First-principles data

crystal  space group  functional  result
PScZr2  No. 63  DFT-r2SCAN  energy above the hull (EAH) 35 meV per atom; cohesion energy 5.59 eV/atom; DOS(E_F) 0.53 per eV per atom; bare Sommerfeld coefficient 5.04 mJ/(mol K²); mass per unit volume 5.30 g/cm3
IrLa4PdTe2  No. 10  r²SCAN+rVV10  energy above the hull (EAH) 56 meV per atom; cohesion energy 5.53 eV/atom; DOS(E_F) 0.76 per eV per atom; bare Sommerfeld coefficient 14.32 mJ/(mol K²); mass per unit volume 7.55 g/cm3; energy of formation including the spin-orbit interaction -1.272 eV/atom
Ca2AlGe2  C2/m  DFT-r2SCAN  energy above the hull (EAH) 50 meV per atom; cohesion energy 3.71 eV/atom; DOS(E_F) 0.15 per eV per atom; bare Sommerfeld coefficient 1.75 mJ/(mol K²); mass per unit volume 3.64 g/cm3
I8Na2Np  No. 12  r²SCAN+rVV10  energy above the hull (EAH) 118 meV per atom; cohesion energy 2.63 eV/atom; DOS(E_F) 0.50 per eV per atom; bare Sommerfeld coefficient 13.0 mJ/(mol K²); mass per unit volume 4.54 g/cm3; energy of formation including the spin-orbit interaction -0.935 eV/atom
CsNbO6Os  No. 74  DFT-r2SCAN  energy above the hull (EAH) 15 meV per atom; cohesion energy 5.61 eV/atom; DOS(E_F) 0.49 per eV per atom; bare Sommerfeld coefficient 10.44 mJ/(mol K²); mass per unit volume 6.14 g/cm3; energy of formation including the spin-orbit interaction -2.032 eV/atom
In2Rh3Ti  No. 123  DFT-r2SCAN  energy above the hull (EAH) 22 meV per atom; cohesion energy 4.97 eV/atom; DOS(E_F) 0.41 per eV per atom; bare Sommerfeld coefficient 5.76 mJ/(mol K²); mass per unit volume 10.17 g/cm3
Au2Cu4Ni  No. 139  DFT-r2SCAN  energy above the hull (EAH) 103 meV per atom; cohesion energy 3.80 eV/atom; DOS(E_F) 0.40 per eV per atom; bare Sommerfeld coefficient 6.58 mJ/(mol K²); mass per unit volume 11.89 g/cm3; energy of formation including the spin-orbit interaction 0.052 eV/atom
MgHfIrZn  F-43m  DFT-r2SCAN  energy above the hull (EAH) 76 meV per atom; cohesion energy 4.71 eV/atom; DOS(E_F) 0.51 per eV per atom; bare Sommerfeld coefficient 4.84 mJ/(mol K²); mass per unit volume 11.58 g/cm3; energy of formation including the spin-orbit interaction -0.540 eV/atom